DFT results

When tetragonal LaMg₄Pd₂ [P4₂/mnm] is calculated with DFT-r2SCAN (remark: metallic, and in good metals electrons carry most of the heat), the bulk over shear modulus is 2.52, the longitudinal sound speed is 4.37 km/s, the transverse sound speed is 2.23 km/s, the mean sound speed is 2.50 km/s, the Debye temperature is 268 K and the minimum lattice thermal conductivity is 0.64 W/(m K). We ran DFT-r2SCAN on tetragonal MgZr₂Rh [P4mm] (+1.5% uniaxial strain along [110], other dimensions held) and found that its mean distance to the nearest neighbour is 2.848 Å, its shortest distance from Zr to its first shell of neighbours is 2.742 Å and its longest distance from Zr to its first shell of neighbours is 3.845 Å. We ran Boltzmann equation in PET-OMat, on a structure that the potential relaxed and DFT didn't on Na2Ni7O14 [P-1] (temperature: 300) and found that its mean width of the phonons, as a share of their frequency, at 300 K by the Boltzmann equation in a learned potential is 4.49 %, its share of the heat-carrying phonons' scattering that is by four-phonon collisions at 300 K by the Boltzmann equation in a learned potential is 4.1 % and its free path beyond which half of the heat is carried at 300 K by the Boltzmann equation in a learned potential is 8.9 nm. When tetragonal MnCo₂InC [P4/mmm] is calculated with DFT-r2SCAN, the log moment slope with log volume is 1.45 and the hydrostatic bulk modulus is 137 GPa. When the monoclinic LiSr₂Fe₂N₃(110) surface [C2/c] (outermost layer FeN, subsurface Sr) is calculated with DFT-r2SCAN, the surface energy is 1.1 J/m². When the (102) surface of chalcopyrite BeSiN2 [I-42d] (ending in BeSiN2 over BeSiN2, from the bulk band edges) is calculated with DFT-r2SCAN, the surface electron affinity is 2.9 eV. We ran DFT-r2SCAN on tetragonal BaB₂C₂ [P4/mbm] and found that its bulk modulus is 127 GPa. When the N_Si defect in antifluorite dimagnesium silicide is calculated with DD-RSH-CAM, the transition level above valence band (+1/0) is 0.43 eV and the transition level below conduction band (+1/0) is 0.11 eV. We ran DFT-r2SCAN on monoclinic sodium hexathiohypodiphosphate [C2/m] and found that its elastic constant (C11) is 39.6 GPa, its elastic constant (C12) is 16.2 GPa, its elastic constant (C13) is 10.2 GPa, its elastic constant (C22) is 54.3 GPa, its elastic constant (C23) is 12.6 GPa and its elastic constant (C33) is 43.9 GPa. When rhombohedral Tl₄MnSnF₁₂ [R3̄m] (at 6 GPa) is calculated with DFT-PBEsol, the electron effective mass is 6.99 electron masses. When orthorhombic Sr₂CuSbS₅ [Cmc2₁] is calculated with DFT-r2SCAN, the electron effective mass is 0.91 electron masses. We ran r2SCAN+rVV10 on trigonal La₃Sb₂Te [P3̄m1] and found that its elastic constant (C11) is 100 GPa, its elastic constant (C12) is 30.2 GPa, its elastic constant (C13) is 45.0 GPa, its elastic constant (C33) is 83.0 GPa, its elastic constant (C44) is 49.6 GPa and its elastic constant (C14) is 21.4 GPa. When rhombohedral Ba₂RhCu₂ [R3̄m] is calculated with r2SCAN+rVV10, the unscreened plasma energy of free electrons is 2.97 eV, the least unscreened plasma energy over polarisations is 2.92 eV, the lowest plasmon is 7.05 eV, the plasmonic quality −ε1/ε2 at 633 nm is 0.03, the sunlight absorbed by an opaque piece is 48 % and the daylight through a 10 nm film is 42 %. When orthorhombic yttrium chromate(VI) [Fddd] is calculated with DFT-HSE06, the computed least direct gap is 3.35 eV and the computed band gap with spin-orbit coupling is 3.35 eV. When orthorhombic Mg₈Au₂Ge [Immm] is calculated with DFT-r2SCAN, the nearest neighbours (Mg–Au) is 2.80 Å, the nearest neighbours (Mg–Ge) is 2.81 Å and the nearest neighbours (Mg–Mg) is 2.87 Å. We ran DFT-r2SCAN on La2PtCu4Ge3 [P-4m2] and found that its formation energy is -0.6 eV per atom.